Computed values

K3Tl3RuO8 (space group C2/m) by r²SCAN => energy above the convex hull 30 meV/atom, crystal binding energy relative to isolated atoms 3.71 eV/atom, total DOS at the Fermi energy 0.11 per eV per atom, bare electronic specific heat coefficient γ 3.8 mJ/(mol K²), crystal density 6.53 g/cm³, formation energy E$_{f}$ calculated with spin–orbit coupling (SOC) -1.168 eV/atom
YRuIr (space group Imma, no. 74), +1.5% (001) biaxial strain by PBEsol+DMFT => linear specific heat coefficient γ 8.679 mJ/(mol K²)
Ni2RhS4 (space group Imma) by r²SCAN => energy above the convex hull 0.0 meV/atom, crystal binding energy relative to isolated atoms 4.33 eV/atom, total DOS at the Fermi energy 0.51 per eV per atom, bare electronic specific heat coefficient γ 8.33 mJ/(mol K²), crystal density 5.32 g/cm³
NiRhB (space group F$\bar{4}$3m, no. 216) by r²SCAN => energy above the convex hull 39 meV/atom, crystal binding energy relative to isolated atoms 5.71 eV/atom, total DOS at the Fermi energy 0.68 per eV per atom, bare electronic specific heat coefficient γ 4.80 mJ/(mol K²), crystal density 8.99 g/cm³
HfZrNbN$_{2}$ (space group R3m, no. 160) by PBEsol+DMFT => linear specific heat coefficient γ 4.775 mJ/(mol K²)
Au5Ge2 (space group C2/c) by r²SCAN => energy above the convex hull 82 meV/atom, crystal binding energy relative to isolated atoms 3.47 eV/atom, total DOS at the Fermi energy 0.35 per eV per atom, bare electronic specific heat coefficient γ 5.81 mJ/(mol K²), crystal density 14.1 g/cm³, formation energy E$_{f}$ calculated with spin–orbit coupling (SOC) 0.081 eV/atom
AgHg2BS4 (space group I-42m) by r²SCAN, harmonic => ω$_{upper}$/ω$_{lower}$ of the lowest phonon gap (r2SCAN, 1 if none) 1.46, r2SCAN-calculated energy of zero-point motion 41.4 meV/atom, r2SCAN phonon entropy S$_{ph}$(298 K) 288.8 J/(mol K)
Ba$_{3}$GaS$_{4}$Br (space group Pnma, no. 62) by r²SCAN+rVV10 => entropy of lattice vibrations at 50 K 53.1 J/(mol K), entropy of lattice vibrations at 100 K 139.5 J/(mol K), entropy of lattice vibrations at 200 K 263.7 J/(mol K), entropy of lattice vibrations at 298 K 345.6 J/(mol K), entropy of lattice vibrations at 600 K 497.7 J/(mol K), entropy of lattice vibrations at 1000 K 611.1 J/(mol K)
CaRh$_{3}$SiGe (space group P$\bar{6}$m2, no. 187) by PBEsol+DMFT => linear specific heat coefficient γ 5.544 mJ/(mol K²)
Rb$_{2}$HgU$_{3}$S$_{8}$ (space group Cm, no. 8) by r²SCAN+rVV10 => energy above the convex hull 113 meV/atom, crystal binding energy relative to isolated atoms 4.66 eV/atom, total DOS at the Fermi energy 0.14 per eV per atom, bare electronic specific heat coefficient γ 4.6 mJ/(mol K²), crystal density 5.08 g/cm³, formation energy E$_{f}$ calculated with spin–orbit coupling (SOC) -1.453 eV/atom
CaPt$_{2}$Ge$_{3}$ (space group C2/m, no. 12) by r²SCAN => energy above the convex hull 111 meV/atom, crystal binding energy relative to isolated atoms 4.78 eV/atom, total DOS at the Fermi energy 0.32 per eV per atom, bare electronic specific heat coefficient γ 4.56 mJ/(mol K²), crystal density 9.60 g/cm³, formation energy E$_{f}$ calculated with spin–orbit coupling (SOC) -0.577 eV/atom
Cs$_{6}$OCl$_{4}$ (space group R$\bar{3}$c, no. 167) by r²SCAN+rVV10 => heat capacity at constant volume (50 K) 168 J/(mol K), heat capacity at constant volume (100 K) 232 J/(mol K), heat capacity at constant volume (200 K) 262 J/(mol K), heat capacity at constant volume (298 K) 268 J/(mol K), heat capacity at constant volume (600 K) 273 J/(mol K), heat capacity at constant volume (1000 K) 274 J/(mol K)
Ag$_{2}$Ni$_{2}$O$_{5}$ (space group Fmmm, no. 69) by r²SCAN+U => energy above the convex hull 229 meV/atom, total DOS at the Fermi energy 0.34 per eV per atom, bare electronic specific heat coefficient γ 7.11 mJ/(mol K²), crystal density 6.91 g/cm³
Sr$_{2}$Ni (space group Pnma, no. 62) by r²SCAN+rVV10 => energy above the convex hull 34 meV/atom, crystal binding energy relative to isolated atoms 2.91 eV/atom, total DOS at the Fermi energy 0.60 per eV per atom, bare electronic specific heat coefficient γ 4.23 mJ/(mol K²), crystal density 3.57 g/cm³
Sc$_{2}$Zn$_{2}$Ga (space group P4/mbm, no. 127) by r²SCAN => energy above the convex hull 82 meV/atom, crystal binding energy relative to isolated atoms 3.22 eV/atom, total DOS at the Fermi energy 0.61 per eV per atom, bare electronic specific heat coefficient γ 7.25 mJ/(mol K²), crystal density 5.32 g/cm³
SrNi6Al12 (space group R-3m) by r²SCAN => energy above the convex hull 100 meV/atom, crystal binding energy relative to isolated atoms 4.30 eV/atom, total DOS at the Fermi energy 0.29 per eV per atom, bare electronic specific heat coefficient γ 12.9 mJ/(mol K²), crystal density 4.37 g/cm³